Bi2ZnB2O7 (Pba2) by revPBE => shear modulus of a randomly oriented polycrystal 41.6 GPa, E_iso 105 GPa, isotropic transverse contraction ratio 0.269, C11 139 GPa, C12 42.0 GPa, C13 49.0 GPa
Ba8Hf3Zr5O24 (R-3m) by DFT (r2SCAN) => average volume per atom 15 Å^3/atom